Calculated properties

crystal; space group; case; method; remark; result
AlInPSb; P21/m; +2% equibiaxial strain in (001), other strain components zero; LDA; -; density of states within about 0.2 eV of the Fermi level 0.350 states/eV per atom
Ga4InN4Sb; Cm; -; r²SCAN; doubtful; density of states within about 0.2 eV of the Fermi level 0.155 states/eV per atom
HfTe2; P63/mmc; -; rVV10; -; density of states within about 0.2 eV of the Fermi level 0.289 states/eV per atom
VMn2CrTa2; C2/m; -; r²SCAN; doubtful; "density of states within about 0.2 eV of the Fermi level 0.801 states/eV per atom; spin polarisation near the Fermi level 37.20 %; largest spin moment on one atom 2.110 μB"
V3B4; Immm; at p = 2 GPa; r2SCAN-L; -; density of states within about 0.2 eV of the Fermi level 0.413 states/eV per atom
Zr2Au4Ga3; C2/m; -; r²SCAN; -; density of states within about 0.2 eV of the Fermi level 0.397 states/eV per atom
NiB; Cmcm; sheared by +1.5% between the [010] and [100] axes; LDA (VWN); -; "density of states within about 0.2 eV of the Fermi level 0.290 states/eV per atom; mean Fermi velocity 4.438 10⁵ m/s"
ZrY2P3; I4/mmm; -; HSE06; -; "density of states within about 0.2 eV of the Fermi level 0.228 states/eV per atom; shear modulus (Hill average) 75.08 GPa; Young's modulus (Hill average) 182.7 GPa; elastic constant C11 200.0 GPa; elastic constant C12 90.48 GPa; elastic constant C13 30.93 GPa"
Ga4InP2N2Sb; Cm; at p = 7.5 GPa; r²SCAN; -; density of states within about 0.2 eV of the Fermi level 0.100 states/eV per atom
Ti4CP2N; P-3m1; -; LDA; -; density of states within about 0.2 eV of the Fermi level 0.467 states/eV per atom
GaZn2Ag; R3m; -; SOGGA; -; "density of states within about 0.2 eV of the Fermi level 0.268 states/eV per atom; mean Fermi velocity 9.972 10⁵ m/s"
Ga2AuIrLa; P4/nmm; (100) facet, 4.3 Å thick film; PBEsol; -; density of states within about 0.2 eV of the Fermi level 0.494 states/eV per atom
CoCrV2; P4/mmm; (110) facet, 6.1 Å thick film; N12; -; "density of states within about 0.2 eV of the Fermi level 1.439 states/eV per atom; spin polarisation near the Fermi level -9.75 %; largest spin moment on one atom 0.689 μB"
In2Au3Zr2; R-3m; -; r2SCAN+SOC; -; density of states within about 0.2 eV of the Fermi level 0.602 states/eV per atom
WC-type MoP; -; +2% equibiaxial strain in (11-20), other strain components zero; PBEsol; -; "density of states within about 0.2 eV of the Fermi level 0.408 states/eV per atom; mean Fermi velocity 6.017 10⁵ m/s; Drude plasma energy (mean over directions) 5.370 eV; resistivity times mean free path, ρλ (mean over directions) 11.32 10⁻¹⁶ Ω m²; energy relative to the unstrained cell 20.41 meV/atom; mean in-plane stress, positive in tension 11.05 GPa"
InBiSb2Se6; Imm2; -; rVV10; doubtful; density of states within about 0.2 eV of the Fermi level 0.434 states/eV per atom